Simulation summary

According to PW91, YTiCoNi in Pmc21 (remark: doubtful: it includes the strain energy of another functional's geometry) has a formation energy of -0.23 eV per atom.

At the time-dependent LDA level, AlS4 in I41/amd shows a main peak of electron energy loss by TDDFT of 19.4 eV.

At the r²SCAN+rVV10 level, Cu2Mn3Te4 in P-42m shows a density of 5.80 g/cm³, an energy above competing phases of 54 meV/atom and a cohesive energy of 3.52 eV/atom.

According to PBEsol, YAu in Pm-3m (on the lattice of LuAu) has a density of states within about 0.2 eV of the Fermi level of 0.624 states/eV per atom, a mean Fermi velocity of 6.076 10⁵ m/s, a Drude plasma energy (mean over directions) of 5.682 eV and a resistivity times mean free path, ρλ (mean over directions) of 10.62 10⁻¹⁶ Ω m².

At the PBEsol level, NaSrTl2 in Fm-3m (wavelength: 800, thickness: 10) shows a yellowness b* of 29, a chroma C* of 29, a share of sunlight that a flat surface absorbs of 24 %, a transmittance of daylight through a film 10 nm thick of 55 %, a width of the hyperbolic range of photon energy of 0.00 eV and a contrast of the reflectance between polarisations at 800 nm of 0 points.

According to r²SCAN+U, LiMn2BO6 in Fdd2 has a volume of 8.6 Å³ per atom.

According to r²SCAN+rVV10, Cs2RbCuS2 in C2/c has a volume of 36.4 Å³ per atom.

According to Boltzmann equation in PET-MAD, on a structure that the potential relaxed and DFT didn't, PtHfO4 in Cmmm (temperature: 300, grain: 20) has a share of the lattice thermal conductivity that is tunnelling between modes at 300 K by the Boltzmann equation in a learned potential of 0.0 %, a share of the heat-carrying phonons' scattering that is by four-phonon collisions at 300 K by the Boltzmann equation in a learned potential of 5 %, a free path beyond which half of the heat is carried at 300 K by the Boltzmann equation in a learned potential of 108.0 nm and a mean lattice thermal conductivity in grains of 20 nm at 300 K by the Boltzmann equation in a learned potential of 10.09 W/(m K).

According to PET-OMat-S (machine-learned potential), CoNi4Si10 in Immm (-1.2% biaxial strain in the (001) plane) has an energy relative to the unstrained cell of 2.435 meV/atom and a mean in-plane stress, positive in tension of -2.574 GPa.

At the r²SCAN, averaged at 300 K level, Pb6B10O21 in P-1 shows a mean hole mass of 1.57 mₑ.

At the r²SCAN+U level, PdCrF6 in P-1 shows a density of 4.72 g/cm³.

According to PET-OMat, quasi-harmonic to first order (on a structure that the potential relaxed and DFT didn't), Rb2KVF6 in I4/m has a mean linear thermal expansion at 300 K by a learned potential of 26.5 10⁻⁶/K, a mean Grüneisen parameter at 300 K by a learned potential of 1.25, a thermal expansion along a at 300 K by a learned potential of 56.4 10⁻⁶/K, a thermal expansion along b at 300 K by a learned potential of 56.4 10⁻⁶/K and a thermal expansion along c at 300 K by a learned potential of -33.4 10⁻⁶/K.